First-principles data

compound & symmetry & case & theory & remark & result \\
\hline
Hf3Zr2In3 & Immm & - & hybrid DFT (HSE06) & - & elastic Debye temperature 264.8 K \\
RbDyS2 & R-3m, No. 166 & Vac_{Dy}, at the defect's most favorable μ limit & r2SCAN+rVV10 with HSE06 band edges & further charges may be stable & formation energy with Fermi level at valence band top (charge +3) 1.79 eV; formation energy with Fermi level at valence band top (charge +2) 2.22 eV; formation energy with Fermi level at valence band top (charge +1) 2.58 eV; formation energy with Fermi level at valence band top (charge 0) 4.02 eV; formation energy with Fermi level at valence band top (charge -1) 4.94 eV; formation energy with Fermi level at valence band top (charge -2) 6.00 eV \\
MgCd2O3 & Cmc21 & at 300 K & DFT (r2SCAN) & - & median free path (heat carriers) 73 nm; median speed (heat carriers) 2.1 km/s; median lifetime (heat carriers) 30 ps \\
Ta8Nb3W2 & P-1, No. 2 & - & DFT (r2SCAN) & metallic, and in good metals electrons carry most of the heat & bulk over shear modulus 3.22; longitudinal sound speed 4.42 km/s; transverse sound speed 2.07 km/s; mean sound speed 2.33 km/s; Debye temperature 267 K; minimum lattice thermal conductivity 0.70 W/(m K) \\